dolomite-type MgSn(BO3)2, T/K = 600 by r²SCAN => phonon frequency at 50% of cumulative κ_lat (grain size 100 nm) 116 cm-1, phonon frequency at 90% of cumulative κ_lat (grain size 100 nm) 313 cm-1
HfSnO4 [I-4m2], at 300 K by r²SCAN => phonon frequency at 50% of cumulative κ_lat (grain size 100 nm) 102 cm-1, phonon frequency at 90% of cumulative κ_lat (grain size 100 nm) 272 cm-1
HfAuGa [F-43m], at 300 K by r²SCAN => phonon frequency at 50% of cumulative κ_lat (grain size 100 nm) 69 cm-1, phonon frequency at 90% of cumulative κ_lat (grain size 100 nm) 141 cm-1
hexagonal thallous arsenate [#173], T/K = 300 by r²SCAN => phonon frequency at 50% of cumulative κ_lat (grain size 100 nm) 20 cm-1, phonon frequency at 90% of cumulative κ_lat (grain size 100 nm) 135 cm-1